Simulation summary

PBEsol+DMFT predicts that Rb2PdH6 [Fm-3m, #225] (at 3 GPa) has a largest lasting moment of a d shell in the paramagnet of 0.026 μB and a largest instantaneous moment of a d shell of 0.838 μB. PBEsol+DMFT gives NiAs-type titanium(II) selenide (-1% biaxial strain in the (11-20) plane) a largest lasting moment of a d shell in the paramagnet of 0.247 μB, a largest instantaneous moment of a d shell of 1.667 μB and a mass enhancement of the quasiparticles of 1.353. PBEsol+DMFT gives a thin film exposing the (11-20) face of Mn3N (about 8 Å thick, with Fe for the outermost Mn) a largest lasting moment of a d shell in the paramagnet of 2.269 μB and a largest instantaneous moment of a d shell of 2.605 μB. PBEsol+DMFT predicts that the (100) surface of Sr2MnO3F [P4/nmm] (7.6 Å film) (remark: not the ground state) has a largest lasting moment of a d shell in the paramagnet of 3.885 μB and a largest instantaneous moment of a d shell of 3.975 μB. PBEsol+DMFT predicts that gallium-site mercury (site 2 of 2) in MnGa2S2Se2 [P1, #1] (1 in 10) has a largest lasting moment of a d shell in the paramagnet of 4.775 μB and a largest instantaneous moment of a d shell of 4.799 μB. PBEsol+DMFT predicts that Cr2Fe4AlGa [P-4m2] has a largest lasting moment of a d shell in the paramagnet of 2.236 μB and a largest instantaneous moment of a d shell of 2.705 μB. PBEsol+DMFT gives MnRhZn2 [P4/mmm, #123] a largest lasting moment of a d shell in the paramagnet of 3.460 μB and a largest instantaneous moment of a d shell of 3.592 μB. PBEsol+DMFT predicts that CoPtCu5 [R3m, #160] has a largest lasting moment of a d shell in the paramagnet of 1.254 μB, a largest instantaneous moment of a d shell of 1.782 μB and a mass enhancement of the quasiparticles of 2.967. PBEsol+DMFT predicts that Ca2CoNi3 [C2/m, #12] (on the lattice of Ca2CoPt3) has a largest lasting moment of a d shell in the paramagnet of 1.115 μB, a largest instantaneous moment of a d shell of 1.627 μB and a mass enhancement of the quasiparticles of 2.585. PBEsol+DMFT predicts that NbS2 (niobium(IV) sulfide) [C2/m, #12] has a largest lasting moment of a d shell in the paramagnet of 0.161 μB, a largest instantaneous moment of a d shell of 1.675 μB and a mass enhancement of the quasiparticles of 1.117. PBEsol+DMFT predicts that CrRh3 [Pm-3m, #221] has a largest lasting moment of a d shell in the paramagnet of 1.955 μB, a largest instantaneous moment of a d shell of 2.815 μB and a mass enhancement of the quasiparticles of 2.852. PBEsol+DMFT gives TaCo4Al5 [P4/mmm, #123] a largest lasting moment of a d shell in the paramagnet of 0.186 μB, a largest instantaneous moment of a d shell of 1.324 μB and a mass enhancement of the quasiparticles of 1.337. PBEsol+DMFT predicts that Pd3Al [Fm-3m, #225] has a largest lasting moment of a d shell in the paramagnet of 0.017 μB, a largest instantaneous moment of a d shell of 0.679 μB and a mass enhancement of the quasiparticles of 1.031. PBEsol+DMFT gives Hf4TiAl3 [Fmmm] a largest lasting moment of a d shell in the paramagnet of 0.481 μB, a largest instantaneous moment of a d shell of 1.673 μB and a mass enhancement of the quasiparticles of 1.162. PBEsol+DMFT gives Rh5Co [P4/mmm, #123] a largest lasting moment of a d shell in the paramagnet of 0.917 μB, a largest instantaneous moment of a d shell of 1.730 μB and a mass enhancement of the quasiparticles of 1.631. PBEsol+DMFT predicts that Pd2CuIn [Fm-3m, #225] has a largest lasting moment of a d shell in the paramagnet of 0.004 μB, a largest instantaneous moment of a d shell of 0.649 μB and a mass enhancement of the quasiparticles of 1.014.